Simulation summary

We ran HSE06 on a (100) slab of Bi14Mo5O36 (space group #5) (terminated by O over Bi, from the bulk band edges) and found that its surface electron affinity is 3.25 eV.
When a (110) slab of half-Heusler NbCoGe (18.0-Å-thick slab) is calculated with HSE06, the surface electron affinity is 4.03 eV.
When a (10-12) slab of InGeSe3 (space group #162) (terminated by Se over Se, InGe, Se and Se, from the bulk band edges) is calculated with HSE06, the surface electron affinity is 4.81 eV.
We ran r2SCAN+rVV10 on a (111) slab of SnO (tin monoxide) (space group #64) (terminated by SnO over O, from the bulk band edges) and found that its surface electron affinity is 3.42 eV. Measurements on SnO (P4/nmm) find a surface electron affinity of 3.8 eV (printed film about 4 nm thick, UPS).
We ran HSE06 on a (100) slab of gamma-barium metaphosphate (terminated by O over O and Ba, from the bulk band edges) and found that its surface electron affinity is 0.61 eV.
We ran HSE06 on the (10-11) surface of Cs3Bi2Cl9 (space group P321) (10.8 Å film) and found that its surface electron affinity is 2.90 eV.
We ran HSE06 on a (111) slab of Ca2HfSnN4 (space group #10) (terminated by 2 N over Ca2HfSn, from the bulk band edges) and found that its surface electron affinity is 1.90 eV.
When a (001) slab of DyMoO4Cl (space group #12) (terminated by O over Mo, from the bulk band edges) is calculated with HSE06 (remark: 4f levels left out), the surface electron affinity is 4.98 eV.
When the (100) surface of KSrPS4 (space group Pnma) (ending in K over S, from the bulk band edges) is calculated with r2SCAN+rVV10, the surface electron affinity is 1.66 eV.
When a two-dimensional structure of MgCd2Cl6 (space group #12) (2 layers thick) is calculated with LDA, the surface electron affinity is 4.37 eV.
We ran LDA on a two-dimensional structure of In3GaSe3S (remark: doubtful) and found that its electron affinity is 4.61 eV.
We ran r2SCAN+U on a (100) slab of ScMoF6 (space group #225) (terminated by a half layer of F over ScMoF4 and 2 F, from the bulk band edges) and found that its surface electron affinity is 4.00 eV.